Task: estimate the r2SCAN+U+rVV10 result for CoHfSnO6 (space group P6322).
Answer: maximum local magnetic moment 0.92 μ_B, volume magnetization μ0M 0.00 T and energy of the lowest non-ferromagnetic order relative to the ferromagnetic state -2 meV per magnetic atom

Task: estimate the PBEsol result for Hf4N3 (space group R3m) (remark: the magnetic order is undecided).
Answer: maximum local magnetic moment 0.08 μ_B, volume magnetization μ0M 0.08 T and unsigned degree of spin polarisation at EF 32 %

Q: What does r2SCAN give for Mn3Co4Al (space group I4/mmm)?
A: The maximum local magnetic moment is 3.01 μ_B, the volume magnetization μ0M is 1.54 T, the unsigned degree of spin polarisation at EF is 90 % and the energy of the lowest non-ferromagnetic order relative to the ferromagnetic state is 97 meV per magnetic atom.

Task: estimate the r2SCAN result for UBN (space group Cmcm).
Answer: maximum local magnetic moment 1.51 μ_B, volume magnetization μ0M 0.00 T, unsigned degree of spin polarisation at EF 0.00 % and energy of the lowest non-ferromagnetic order relative to the ferromagnetic state -46 meV per magnetic atom

Q: What does r2SCAN give for BaMoAgP3 (space group P21/m)?
A: The maximum local magnetic moment is 0.92 μ_B, the volume magnetization μ0M is 0.00 T and the energy of the lowest non-ferromagnetic order relative to the ferromagnetic state is -44 meV per magnetic atom.

Task: estimate the r2SCAN+U result for Ni2ZrO4 (space group Fd-3m).
Answer: maximum local magnetic moment 1.70 μ_B, volume magnetization μ0M 0.59 T and energy of the lowest non-ferromagnetic order relative to the ferromagnetic state 1 meV per magnetic atom

Q: What does r2SCAN+rVV10 give for YRuClO6 (space group P21/c)?
A: The maximum local magnetic moment is 0.90 μ_B, the volume magnetization μ0M is 0.00 T and the energy of the lowest non-ferromagnetic order relative to the ferromagnetic state is -18 meV per magnetic atom.

Q: What does r2SCAN give for BaIr2O6 (space group R3)?
A: The maximum local magnetic moment is 0.47 μ_B, the volume magnetization μ0M is 0.00 T, the unsigned degree of spin polarisation at EF is 0.00 % and the energy of the lowest non-ferromagnetic order relative to the ferromagnetic state is -19 meV per magnetic atom.

Task: estimate the r2SCAN result for Cr3NiGe4 (space group R3).
Answer: maximum local magnetic moment 2.74 μ_B, volume magnetization μ0M 0.00 T, unsigned degree of spin polarisation at EF 0.00 % and energy of the lowest non-ferromagnetic order relative to the ferromagnetic state -55 meV per magnetic atom

Q: What does r2SCAN give for Li6Ni2CuN3 (space group R-3)?
A: The maximum local magnetic moment is 0.65 μ_B, the volume magnetization μ0M is 0.00 T, the unsigned degree of spin polarisation at EF is 0.00 % and the energy of the lowest non-ferromagnetic order relative to the ferromagnetic state is -12.1 meV per magnetic atom.

Task: estimate the r2SCAN+U result for La2VO5 (space group P-1).
Answer: maximum local magnetic moment 1.46 μ_B and volume magnetization μ0M 0.00 T

Q: What does r2SCAN give for MnFe2Al3 (space group Pmmm)?
A: The maximum local magnetic moment is 3.02 μ_B, the volume magnetization μ0M is 0.00 T and the unsigned degree of spin polarisation at EF is 0.00 %.